formula, space group, case, theory, result
Zn3WN4, I-42m, at 300 K, r2SCAN, frequency below which heat is carried in 100 nm grains (50%) 102 cm-1; frequency below which heat is carried in 100 nm grains (90%) 168 cm-1
Sn3Ga2, "R-3c, No. 167", -, r2SCAN, states at the Fermi level 0.54 per eV per atom